Calculated properties

| Formula | Space group | Theory | Energy above hull [meV/atom] | Cohesive energy [eV/atom] | Density [g/cm³] | Formation energy with spin-orbit coupling [eV/atom] |
|---|---|---|---|---|---|---|
| Sr6Bi2AsI3 | C2/m | r²SCAN+rVV10 | 15 | 3.56 | 5.00 | -1.528 |